Sc-V-Al compound ScV₂Al₄ (space group I4/mmm); MS2; unit-cell volume (Z = 2): 222.0 Å³
KZn2ReN4 (space group P3); r2SCAN meta-GGA; unit-cell volume: 261.3 Å³; number of atoms in the cell: 16; volume per atom: 16.33 Å³
Mg1 O8 S2 Sr1 (space group R3̄); DFT (PBEsol); unit-cell volume (hexagonal axes, Z = 3): 420.1 Å³; volume per atom: 11.67 Å³
ScMo7 (space group Im-3m); DFT (PBEsol); unit-cell volume (16 atoms): 249.3 Å³; volume per atom: 15.58 Å³
Rh-Cu-Al compound Rh₂CuAl₃ (space group P4/mmm); DFT (PBEsol); unit-cell volume: 78.36 Å³; number of formula units Z: 1; volume per atom: 13.06 Å³
Al1 Li1 O6 Si2 (space group C2/c); AM05; unit-cell volume (40 atoms): 395.2 Å³; volume per atom: 9.880 Å³
calcium iron oxide CaFeO₃ (space group Im3̄); r2SCAN meta-GGA; unit-cell volume (Z = 8): 423.2 Å³
Sc5NiSn3 (space group P63/mcm); r2SCAN meta-GGA; unit-cell volume (Z = 2): 387.5 Å³
Cd2 Ge1 O6 Sn1 (space group R3); DFT (PBE); unit-cell volume (hexagonal axes, 30 atoms): 379.8 Å³
rubidium gadolinium copper selenide RbGd₂CuSe₄ (space group Cmcm); r2SCAN meta-GGA; unit-cell volume: 862.1 Å³; number of formula units Z: 4
Cs3 O8 Se2 (space group C2); r2SCAN meta-GGA; unit-cell volume: 542.9 Å³; number of formula units Z: 2
cesium rubidium chloride CsRbCl₂ (space group Fm3̄m); r2SCAN meta-GGA; unit-cell volume: 530.1 Å³; number of formula units Z: 4
Al1 B1 Hf6 Sb1 (space group P6̄); DFT (PBE); unit-cell volume (9 atoms): 175.6 Å³
cesium rubidium chloride Cs₂RbCl₃ (space group P3̄m1); mBEEF; unit-cell volume (6 atoms): 249.7 Å³; volume per atom: 41.62 Å³
As1 Cl1 Se1 (space group R3m); PET-OMAD-S+D3(BJ) (machine-learned potential); unit-cell volume (hexagonal axes): 202.3 Å³; number of formula units Z: 3
ordered Sn₀.₂₅Si₀.₇₅O₂ (space group P3m1); MACE-MPA-0 (machine-learned potential); unit-cell volume: 237.2 Å³; number of atoms in the cell: 12